Calculated properties

Q: What does r2SCAN give for W₄Mo (Fmmm) (uniaxial strain ∥ [010]: +1.6%)?
A: The volume is 16.0 Å³ per atom.

Task: estimate the r2SCAN result for LiTlPbF₄ (P2₁/m).
Answer: energy of formation -2.48 eV per atom

Q: What does r2SCAN + SOC give for K5TaO5 (C2/c)?
A: The valence spin splitting is 0.00 meV, the valence spin splitting coefficient α is 0.00 eV Å, the conduction spin splitting is 0.00 meV and the conduction spin splitting coefficient α is 0.00 eV Å.

Task: estimate the PBEsol result for Ni₄Pd₃In₃ (P2/m).
Answer: lowest optical phonon at the zone centre (negative if imaginary) 67.96 cm⁻¹

Q: What does r2SCAN give for LaAl₄ (I4/mmm)?
A: The absorption of a small sphere in water (400 to 700 nm) is 11 μm²/μm³ and the absorption of a small sphere in water (700 to 1350 nm) is 4.3 μm²/μm³.

Q: What does r2SCAN+rVV10 give for Bi₂In₄S₉ (P2₁/m)?
A: The net moment is 0.00 μB per atom.

Q: What does r2SCAN with HSE06 band edges give for Ir₃Ni in contact with a-HfO₂ (remark: a learned potential made the glass; doubtful)?
A: The hole barrier is 3.228 eV.

Q: What does AM05 give for Ti₄AgC₃ (P6₃/mmc)?
A: The density of states within about 0.4 eV of the Fermi level is 0.459 states/eV per atom.

Q: What does PET-OMAD-S (machine-learned potential) give for Mg5Y3 (I4/mmm)?
A: The shear modulus (Hill average) is 19.00 GPa, the Young's modulus (Hill average) is 49.11 GPa, the elastic constant C11 is 78.53 GPa, the elastic constant C12 is 2.73 GPa, the elastic constant C13 is 36.38 GPa and the elastic constant C33 is 46.42 GPa.

Task: estimate the r2SCAN+U result for Cu5Cr2O2(PO4)4 (C2/m).
Answer: energy of formation -1.95 eV per atom

Task: estimate the HSE06 result for Mg on Zn's site next to interstitial Zn in wurtzite ZnO (P63mc) (remark: Mg_Zn–Zn_i(+2) has rearranged away from the named sites).
Answer: binding energy (positive if they attract) (Fermi level at the valence band's top) 0.19 eV, binding energy (positive if they attract) (Fermi level at mid-gap) 0.19 eV, binding energy (positive if they attract) (Fermi level at the conduction band's bottom) 0.19 eV and binding energy (positive if they attract) (between neutral defects) 0.19 eV

Task: estimate the r2SCAN with HSE06 band edges result for Nd on Ca's site in CaIn2F8 (C2/m) (in the growth that favours it most).
Answer: formation energy with Fermi level in mid gap -1.21 eV

Q: What does r2SCAN give for MgPb₃S₃Se (R3m) ((0001) plane strained biaxially by +1.5%)?
A: The strain normal to the (0001) plane is -1.393 %.

Q: What does r2SCAN+rVV10 give for NaAc₃GeTe₃ (Pm3̄m)?
A: The net moment is 0.00 μB per atom.

Q: What does r2SCAN shifted to the HSE06 gap give for NaRuO(AsO₄) (C2/c)?
A: The refractive index at 589 nm (perpendicular to the bc plane) is 2.05, the refractive index at 589 nm (along b) is 2.10 and the refractive index at 589 nm (along c) is 4.00.

Task: estimate the r2SCAN result for ScZrRuAg (P4mm).
Answer: volume 18.5 Å³ per atom